crystal  space group  functional  phonon frequency ω of the strongest Raman-active mode with ω > 50 cm⁻¹ [cm^-1]  Raman scattering efficiency of the strongest peak above 50 cm⁻¹ [10⁻⁹ per cm and steradian]  combined scattering efficiency of all Raman peaks above 50 cm⁻¹ (longitudinal optical phonons omitted) [10⁻⁹ per cm and steradian]  strongest-peak-to-total Raman area ratio A_peak/A_total [%]  maximum zone-center phonon frequency without the nonanalytic correction [cm^-1]
orthorhombic aluminum arsenate (AlAsO4)  Cmmm  DFT-r2SCAN  855  320.7  387.1  83  855